vulcanite CuTe, two-dimensional crystal, 1-layer slab by rVV10 => energy of cleavage 0.42 J/m²
SnPtS4 (space group P2/m), sheet, 3 layers by PET-OMat-S+D3(BJ) (machine-learned potential) => energy of cleavage 0.45 J/m²
Hf2SnS6 (space group C2/m), sheet, 1 layer by r²SCAN+D3(BJ) => energy of cleavage 0.30 J/m²
ε-GaTe, two-dimensional crystal, 1-layer slab by rev-vdW-DF2 => energy of cleavage 0.23 J/m²
rhombohedral ordered GaTe$_{0.5}$Se$_{0.5}$ (space group R3m, rhombohedral), two-dimensional crystal, 1-layer slab by PET-MAD-S 1.6+D3(BJ) (machine-learned potential) => energy of cleavage 0.30 J/m²
rhombohedral ordered Hf$_{0.5}$Zr$_{0.5}$NCl (space group R3m, rhombohedral), two-dimensional crystal, 2-layer stack by PET-MAD-S 1.6+D3(BJ) (machine-learned potential) => energy of cleavage 0.23 J/m²
NiCrO4 (space group C2/m), sheet, 1 layer by PBE+D3(BJ) => energy of cleavage 0.32 J/m²
orthorhombic AlOCl (space group Pmmn, orthorhombic), two-dimensional crystal, 3-layer stack by DFT (LDA) => energy of cleavage 0.15 J/m²
rhombohedral ordered AlTe$_{0.5}$Se$_{0.5}$ (space group R3m, rhombohedral), two-dimensional crystal, 2-layer stack by PET-MAD-S 1.6+D3(BJ) (machine-learned potential) => energy of cleavage 0.25 J/m²
rhombohedral InBiSe$_2$Te (space group R3m, rhombohedral), two-dimensional crystal, 3-layer stack by optB86b-vdW => energy of cleavage 0.36 J/m²
monoclinic Sn$_2$HfS$_5$Se (space group Cm, monoclinic), two-dimensional crystal, 1-layer slab by PET-OMAD-S+D3(BJ) (machine-learned potential) => energy of cleavage 0.52 J/m²
Sc2F3Br3 (space group R3), sheet, 5 layers by PBE+D3(BJ) => energy of cleavage 0.25 J/m²
rhombohedral GeCrTe$_3$ (space group R$\bar{3}$, rhombohedral), two-dimensional crystal, 1-layer slab by PET-OMat-S+D3(BJ) (machine-learned potential) => energy of cleavage 0.42 J/m²
monoclinic BiSb$_3$Te$_6$ (space group Pm, monoclinic), two-dimensional crystal, 1-layer slab by PBE+D3(BJ) => energy of cleavage 0.45 J/m²
rhombohedral YCl (space group R$\bar{3}$m, rhombohedral), two-dimensional crystal, 1-layer slab by vdW-DF-C09 => energy of cleavage 0.37 J/m²
2H graphite (C), two-dimensional crystal, 2-layer stack by DFT (LDA) => energy of cleavage 0.14 J/m²
rhombohedral BiSbSe$_2$Te (space group R3m, rhombohedral), two-dimensional crystal, 2-layer stack by PBE+D3(BJ) => energy of cleavage 0.44 J/m²
rhombohedral ReSTe (space group R3m, rhombohedral), two-dimensional crystal, 1-layer slab by r²SCAN+rVV10+SOC => energy of cleavage 0.44 J/m²
Hf2Se3S3 (space group Pm), sheet, 1 layer by PET-MAD-S 1.6+D3(BJ) (machine-learned potential) (remark: doubtful) => energy of cleavage 0.35 J/m²
W2NbS4Se2 (space group Cm), sheet, 2 layers by r²SCAN+D3(BJ)+SOC (remark: doubtful: it includes the strain energy of another functional's geometry) => energy of cleavage 0.48 J/m²
trigonal Sn$_3$SiGeC$_3$ (space group P3m1, trigonal), two-dimensional crystal, 2-layer stack by revPBE (remark: doubtful: it includes the strain energy of another functional's geometry) => energy of cleavage 0.04 J/m²
ZrSSe (space group P3m1), sheet, 5 layers by PBE+D3(BJ) => energy of cleavage 0.47 J/m²
hexagonal ordered InSe$_{0.5}$S$_{0.5}$ (space group P6$_3$mc, hexagonal), two-dimensional crystal, 3-layer stack by PBE+D3(BJ) => energy of cleavage 0.31 J/m²
monoclinic ZrHf$_2$S$_6$ (space group C2/m, monoclinic), two-dimensional crystal, 2-layer stack by PBE+D3(BJ) => energy of cleavage 0.41 J/m²
monoclinic BiSbS$_3$ (space group P2$_1$/m, monoclinic), two-dimensional crystal, 1-layer slab by PET-OMAD-S+D3(BJ) (machine-learned potential) => energy of cleavage 0.56 J/m²
monoclinic Mo$_3$TaSe$_8$ (space group Cm, monoclinic), two-dimensional crystal, 2-layer stack by rVV10 => energy of cleavage 0.50 J/m²
monoclinic AlCuI$_4$ (space group C2/m, monoclinic), two-dimensional crystal, 3-layer stack by PET-OMAD-S+D3(BJ) (machine-learned potential) => energy of cleavage 0.47 J/m²
1T-HfSe$_2$, two-dimensional crystal, 2-layer stack by PBE+D3(BJ) => energy of cleavage 0.46 J/m²
orthorhombic SnPbO$_2$ (space group Pmma, orthorhombic), two-dimensional crystal, 1-layer slab by rev-vdW-DF2 => energy of cleavage 0.33 J/m²
1T-HfS$_2$ (space group P$\bar{3}$m1, trigonal), two-dimensional crystal, 1-layer slab by SevenNet-0+D3(BJ) (machine-learned potential) => energy of cleavage 0.42 J/m²
Janus SnSSe (space group P3m1, trigonal), two-dimensional crystal, 1-layer slab by PET-MAD-S 1.6+D3(BJ) (machine-learned potential) => energy of cleavage 0.30 J/m²
hexagonal TaSe$_2$ (space group P6$_3$/mmc, hexagonal), two-dimensional crystal, 2-layer stack by PBE+D3(BJ) => energy of cleavage 0.57 J/m²